Simulation summary

[BEEF-vdW] Ti₂MoPd₃Ge₃ (space group No. 38): unit-cell volume = 285.6 Å³, number of formula units Z = 2
[PET-MAD-S 1.6 (machine-learned potential)] Zr₂N₂Te (space group No. 194): volume of the conventional unit cell = 167.4 Å³, number of formula units Z = 2, volume per atom = 16.74 Å³
[r2SCAN] GdTcRhSi₂ (space group No. 119): volume of the conventional unit cell = 169.7 Å³, number of atoms in the cell = 10, volume per atom = 16.97 Å³
[PBEsol] Na3InI2Cl4 (space group P-1): unit cell volume = 290.7 Å³, number of atoms in the cell = 10, volume per atom = 29.07 Å³
[PET-OMat-S (machine-learned potential)] Li3PS4 (space group Pmn21): unit cell volume = 319.3 Å³, number of formula units Z = 2
[r²SCANh] Sr16Rh8Ta7PO48 (space group I4/m): unit cell volume = 1957 Å³, number of atoms in the cell = 160
[PBEsol+D3] PbSiCS (space group R3m): volume of the unit cell (hexagonal axes, Z = 3) = 259.6 Å³, volume per atom = 21.63 Å³
[r2SCAN] TiTaNb (space group No. 156): cell volume = 53.10 Å³, number of atoms in the cell = 3
[PBE] PbCdSSe (space group No. 186): volume of the unit cell (8 atoms) = 237.4 Å³, volume per atom = 29.68 Å³
[HSE06] BeZnS₂ (space group No. 31): volume of the unit cell = 135.3 Å³, number of formula units Z = 2
[r2SCAN] Ta2O5 (space group Pmmn): unit cell volume = 193.3 Å³, number of formula units Z = 2, volume per atom = 13.81 Å³
[r2SCAN] TiNb (space group No. 129): unit-cell volume (Z = 2) = 70.29 Å³, volume per atom = 17.57 Å³
[PET-MAD-S 1.6 (machine-learned potential)] Ti2HfMoC4 (space group P2/m): unit-cell volume (8 atoms) = 85.76 Å³
[r2SCAN] Nb2WMo (space group P4/mmm): cell volume (4 atoms) = 66.96 Å³
[PET-MAD-S 1.6 (machine-learned potential)] SrGaSi (space group No. 109): conventional cell volume (12 atoms) = 279.8 Å³
[r²SCAN+rVV10] In₅Se₈ (space group No. 216): unit cell volume (Z = 4) = 1388 Å³
[PBEsol] Ag₂CuSbTe₄ (space group No. 82): volume of the conventional unit cell (16 atoms) = 483.9 Å³
[BEEF-vdW] Sc₂GaAlN₄ (space group No. 123): unit cell volume = 84.30 Å³, number of formula units Z = 1
[TPSS] TiMoGe₄ (space group No. 31): unit cell volume (12 atoms) = 194.9 Å³
[r2SCAN] Co₄Pd₁₂S₇ (space group No. 217): cell volume V = 692.3 Å³, number of formula units Z = 2
[r2SCAN] K₂Pb₂Ge₂O₇ (space group No. 147): cell volume (Z = 1) = 229.4 Å³
[rVV10+U] LaFe₂ (space group No. 227): cell volume V = 422.9 Å³, number of atoms in the cell = 24
[PET-OMat-S (machine-learned potential)] L10 NiPt: unit-cell volume = 26.63 Å³, number of atoms in the cell = 2
[r2SCAN] CaPtF6 (space group R-3): unit cell volume (hexagonal axes, Z = 3) = 351.1 Å³
[r2SCAN] V₂Al (space group No. 69): volume of the unit cell (12 atoms) = 166.6 Å³
[r²SCAN+rVV10] Ba₇Ti₄O₁₅ (space group No. 139): volume of the conventional unit cell (Z = 2) = 761.3 Å³, volume per atom = 14.64 Å³
[r2SCAN] Ti4AgZn (space group P4/mmm): unit cell volume = 99.46 Å³, number of atoms in the cell = 6
[r2SCAN] Sc2ZrTc (space group Cmcm): conventional cell volume (Z = 4) = 337.9 Å³
[PET-OMat-S (machine-learned potential)] MoO₃ (molybdenum trioxide) (space group No. 167): volume of the unit cell (hexagonal axes, 24 atoms) = 325.4 Å³
[vdW-DF-C09] Li₂TiBr₆ (space group No. 162): conventional cell volume (9 atoms) = 213.2 Å³, volume per atom = 23.69 Å³
[r²SCAN+rVV10] GaAlO₃ (space group No. 221): unit cell volume (Z = 1) = 47.22 Å³
[HSE06] TaMo₄W (space group No. 38): unit cell volume = 190.0 Å³, number of atoms in the cell = 12, volume per atom = 15.84 Å³